Calculated properties

Q: What does MACE-MPA-0 (machine-learned potential) give for CuNi3 (C2/m)?
A: The cell volume V (Z = 2) is 89.09 Å³ and the volume per atom is 11.14 Å³.

Task: estimate the GGA-PBEsol result for Ni7Ta (C2/m).
Answer: unit cell volume (16 atoms) 178.1 Å³

Task: estimate the TM result for AuCd2Pd (Fmmm).
Answer: cell volume 278.5 Å³ and number of formula units Z 4

Task: estimate the r²SCAN result for ordered Ti0.75Zr0.25N (C2/m).
Answer: unit cell volume (16 atoms) 163.4 Å³

Q: What does MACE-MPA-0+D3(BJ) (machine-learned potential) give for anti-Ruddlesden-Popper OSb2Sr4 (I4/mmm)?
A: The unit cell volume is 416.9 Å³ and the number of formula units Z is 2.

Q: What does GGA-PBE give for ordered Hf0.5Zr0.5 (P-6m2)?
A: The unit-cell volume (2 atoms) is 45.84 Å³.

Q: What does MACE-MPA-0 (machine-learned potential) give for PrSbTe (P4/nmm)?
A: The cell volume (6 atoms) is 184.3 Å³.

Task: estimate the GGA-PBEsol result for Ni3Ta (P63/mmc).
Answer: unit cell volume 95.04 Å³ and number of formula units Z 2

Task: estimate the SOGGA result for As2CaCs2Mg (P-4m2).
Answer: unit cell volume (6 atoms) 194.6 Å³ and volume per atom 32.43 Å³

Task: estimate the r2SCAN+rVV10 result for Na2NiSr6 (Fm-3m).
Answer: cell volume V 1660 Å³, number of atoms in the cell 36 and volume per atom 46.12 Å³

Q: What does r²SCAN give for IrPtTaW (Pmm2)?
A: The volume of the unit cell is 62.28 Å³ and the number of formula units Z is 1.

Task: estimate the r2SCAN+rVV10 result for Ba8Ga2Pt (C2/m).
Answer: volume of the unit cell (22 atoms) 1065 Å³

Q: What does r²SCAN give for La6Rh20P13 (P-3)?
A: The cell volume V is 624.0 Å³ and the number of formula units Z is 1.

Q: What does r²SCAN give for WZr2 (C2/m)?
A: The volume of the conventional unit cell is 245.1 Å³ and the number of atoms in the cell is 12.

Q: What does revTPSS give for zincblende AlAs?
A: The volume of the unit cell (8 atoms) is 182.6 Å³.

Q: What does GGA-PBEsol give for SeTeZn2 (Cm)?
A: The unit cell volume is 200.9 Å³, the number of formula units Z is 2 and the volume per atom is 25.11 Å³.

Task: estimate the r²SCAN result for Rh5Sn (Cmmm).
Answer: unit cell volume (12 atoms) 175.6 Å³

Q: What does r²SCAN give for Pd4PtAg4 (I4/mmm)?
A: The cell volume (18 atoms) is 285.7 Å³ and the volume per atom is 15.87 Å³.

Task: estimate the optPBE-vdW result for NbSe6Te2Ti3 (P3m1).
Answer: cell volume V 297.8 Å³ and number of atoms in the cell 12

Task: estimate the r2SCAN+rVV10 result for Ca4SeS3 (P2/c).
Answer: conventional cell volume 377.1 Å³, number of formula units Z 2 and volume per atom 23.57 Å³

Q: What does r²SCAN give for Cu3Pd2Rh (P4/mmm)?
A: The cell volume V (Z = 1) is 79.06 Å³ and the volume per atom is 13.18 Å³.

Task: estimate the GGA-PBEsol result for NbRu2Zn (Immm).
Answer: volume of the conventional unit cell (8 atoms) 114.2 Å³

Task: estimate the r²SCAN result for C2Mo3N2Ti5 (C2).
Answer: unit cell volume 304.7 Å³ and number of formula units Z 2

Task: estimate the r²SCAN result for FeSb2Y6 (P-62m).
Answer: unit cell volume 248.0 Å³ and number of formula units Z 1